Calculated properties

According to r2SCAN+rVV10, AsBaK (space group P63/mmc) has a density of 4.25 g/cm³, a ΔE vs. competing phases of -55 meV/atom and an energy of cohesion of 3.09 eV atom⁻¹.
At the r2SCAN meta-GGA level, Au3CuSc4 (space group Im-3m) shows a volume per atom of 19 Å3/atom.
According to r2SCAN meta-GGA, F2O2PdSr2 (space group I4/mmm) has an E_f of -2.8 eV atom⁻¹.
At the PET-OMAD-S (machine-learned potential) level, Ti (space group Fm-3m) (+1.6% biaxial strain in the (111) plane) shows a strain energy per atom of 4.646 meV/atom and an average in-plane normal stress (+ tensile, − compressive) of 2.801 GPa.
At the DFT (PBE) level, Co5CrGe2 (space group P4/mmm) shows an E_f of -0.1 eV atom⁻¹.
According to DFT (PBE), Cu3Ni (space group Pm-3m) has a mean density of states in a window of roughly ±0.2 eV centred on EF of 0.572 states/eV per atom.
At the LAK level, Mo3W (space group Fm-3m) shows a calculated bandgap energy of 0.0 eV.
At the r2SCAN+rVV10 level, CdCl2-type Br2Cd shows a lowest zone-centre optical mode frequency of 81 cm-1, a highest zone-centre vibrational frequency including the LO shift of 183 cm-1 and a minimum eigenvalue of the static dielectric tensor of 4.28.